- BaAgAuSe2 (space group Cmme): r2SCAN+rVV10 elastic constant (C11) 74.3 GPa, elastic constant (C12) 30.3 GPa, elastic constant (C13) 35.0 GPa, elastic constant (C22) 105 GPa, elastic constant (C23) 57.2 GPa, elastic constant (C33) 77.3 GPa
- C28H18Eu2N4O16S2 (space group P-1): r2SCAN+rVV10 elastic constant (C24) -8.2 GPa, elastic constant (C25) 4.8 GPa, elastic constant (C26) -12.5 GPa, elastic constant (C34) -3.7 GPa, elastic constant (C35) -6.6 GPa, elastic constant (C36) 2.4 GPa
- SrPdZn2 (space group R3m): r2SCAN meta-GGA elastic constant (C11) 115 GPa, elastic constant (C12) 63.4 GPa, elastic constant (C13) 21.1 GPa, elastic constant (C33) 77.8 GPa, elastic constant (C44) 11.9 GPa, elastic constant (C14) 1.3 GPa
- Gd5Y11O24 (space group P1): r2SCAN meta-GGA elastic constant (C45) 9.0 GPa, elastic constant (C46) 0.0 GPa, elastic constant (C56) -0.2 GPa
- In3SnO6 (space group R-3): r2SCAN meta-GGA elastic constant (C15) 12.3 GPa
- ScHTe (space group P-6m2): r2SCAN meta-GGA elastic constant (C11) 146 GPa, elastic constant (C12) 48.5 GPa, elastic constant (C13) 43.1 GPa, elastic constant (C33) 162 GPa, elastic constant (C44) 66.2 GPa
- V4MoRu3 (space group Pmmm): r2SCAN meta-GGA elastic constant (C11) 424 GPa, elastic constant (C12) 173 GPa, elastic constant (C13) 162 GPa, elastic constant (C22) 400 GPa, elastic constant (C23) 193 GPa, elastic constant (C33) 405 GPa
- Sc5Sn (space group Cmmm): r2SCAN meta-GGA elastic constant (C11) 97.6 GPa, elastic constant (C12) 48.8 GPa, elastic constant (C13) 49.7 GPa, elastic constant (C22) 101 GPa, elastic constant (C23) 46.8 GPa, elastic constant (C33) 93.2 GPa
- Ca2HfTiAs4 (space group P2/m): r2SCAN meta-GGA elastic constant (C11) 143 GPa, elastic constant (C12) 39.0 GPa, elastic constant (C13) 51.1 GPa, elastic constant (C22) 143 GPa, elastic constant (C23) 51.6 GPa, elastic constant (C33) 132 GPa
- SrPd2Ga (space group R-3m): r2SCAN meta-GGA elastic constant (C11) 144 GPa, elastic constant (C12) 59.5 GPa, elastic constant (C13) 60.9 GPa, elastic constant (C33) 168 GPa, elastic constant (C44) 30.6 GPa, elastic constant (C14) 1.6 GPa
- BaCu3O4 (space group Cmmm): r2SCAN meta-GGA elastic constant (C11) 288 GPa, elastic constant (C12) 111 GPa, elastic constant (C13) 34.4 GPa, elastic constant (C22) 289 GPa, elastic constant (C23) 35.4 GPa, elastic constant (C33) 70.1 GPa
- V32N3 (space group P2/m): r2SCAN meta-GGA elastic constant (C44) 39.0 GPa, elastic constant (C55) 75.3 GPa, elastic constant (C66) 41.6 GPa, elastic constant (C15) -1.4 GPa, elastic constant (C25) -0.7 GPa, elastic constant (C35) -0.6 GPa